Simulation summary

ordered CdTe0.75S0.25 (space group Pmm2) by r2SCAN+rVV10 -> energy above the convex hull 21 meV/atom, energy of cohesion 2.55 eV per atom, calculated density 5.62 g cm⁻³, spin-orbit-corrected formation energy per atom -0.557 eV per atom
TbCuS2 (space group P21/c) by r2SCAN (remark: 4f levels left out) -> energy above the convex hull 0.0 meV/atom, calculated density 6.38 g cm⁻³
Cu3B2P2O9(HPO4)(OH)2 (space group Cc) by r2SCAN -> energy above the convex hull 10 meV/atom, energy of cohesion 5.06 eV per atom, calculated density 3.64 g cm⁻³
C16H10BrFO (space group P-1) by r2SCAN+rVV10 -> energy above the convex hull 229 meV/atom, energy of cohesion 5.34 eV per atom, calculated density 1.76 g cm⁻³
PbSe (space group Cm) by r2SCAN+rVV10 -> energy above the convex hull 77 meV/atom, energy of cohesion 3.49 eV per atom, calculated density 8.00 g cm⁻³, spin-orbit-corrected formation energy per atom -0.505 eV per atom [experiment: PbSe (Fm-3m): cohesive energy = 523 kJ/mol (heats of formation), formation enthalpy = -102.9 kJ/mol (298 K); PbSe (clausthalite, Fm-3m): density = 8.1 g/cm³ (288 K)]
Cs2Np2O7 (space group C2/m) by r2SCAN+U -> energy above the convex hull 0.0 meV/atom, calculated density 6.62 g cm⁻³
AgMn(PO4)2 (space group C2/m) by r2SCAN -> energy above the convex hull 18 meV/atom, energy of cohesion 4.85 eV per atom, calculated density 4.24 g cm⁻³
LiCuCoF6 (space group P42nm) by r2SCAN+U -> energy above the convex hull 9 meV/atom, calculated density 4.24 g cm⁻³
Li4CuI5 (space group R3m) by r2SCAN+rVV10 -> energy above the convex hull 17 meV/atom, energy of cohesion 2.90 eV per atom, calculated density 3.94 g cm⁻³, spin-orbit-corrected formation energy per atom -1.099 eV per atom
Cs4RbNaAs2 (space group P-6m2) by r2SCAN+rVV10 -> energy above the convex hull 22 meV/atom, energy of cohesion 1.85 eV per atom, calculated density 3.91 g cm⁻³
Rb2MnF6 (space group P63mc) by r2SCAN+U -> energy above the convex hull 0.0 meV/atom, calculated density 3.89 g cm⁻³ [experiment: density = 3.98 g/cm³ (hexagonal, K2MnF6 type, X-ray density)]
Ca2Cu2HfS5 (space group C2/m) by r2SCAN -> energy above the convex hull 18 meV/atom, energy of cohesion 4.89 eV per atom, calculated density 4.70 g cm⁻³, spin-orbit-corrected formation energy per atom -1.582 eV per atom
NaLi2AsS4 (space group Pmn21) by r2SCAN -> energy above the convex hull 11 meV/atom, energy of cohesion 3.31 eV per atom, calculated density 2.29 g cm⁻³
NbO(AsO4) (space group P4/n) by r2SCAN -> energy above the convex hull 0.0 meV/atom, energy of cohesion 5.47 eV per atom, calculated density 4.67 g cm⁻³
RbCaTiF6 (space group Imma) by r2SCAN+U -> energy above the convex hull 55 meV/atom, calculated density 3.31 g cm⁻³
Hg3OCl4 (space group P213) by r2SCAN -> energy above the convex hull 0.0 meV/atom, energy of cohesion 1.89 eV per atom, calculated density 6.24 g cm⁻³, spin-orbit-corrected formation energy per atom -0.712 eV per atom